GdBiO$_3$ (R$\bar{3}$) by r²SCAN -> field gradient Vzz (Gd) 6.98 ×10²¹ V/m², field gradient's asymmetry (Gd) 0.00, quadrupole coupling size (Gd) 214 MHz, highest NQR line (Gd) 107 MHz, field gradient Vzz (Bi) -42.7 ×10²¹ V/m², field gradient's asymmetry (Bi) 0.00
TaFeRhPt (Pmmm) by r²SCAN -> field gradient Vzz (Rh) -3.89 ×10²¹ V/m², field gradient's asymmetry (Rh) 0.28
CuAlGeS4 (I-4), at 600 K by r²SCAN -> frequency below which heat is carried (50%) 44 cm-1, frequency below which heat is carried (90%) 78 cm-1
Sn2O3 (C2/m) by r2SCAN+rVV10 and r2SCAN -> electron Frohlich coupling 0.865, electron polaron binding 57 meV, electron polaron mass 0.44 m_e, hole Frohlich coupling 1.60, hole polaron binding 106 meV, hole polaron mass 1.5 m_e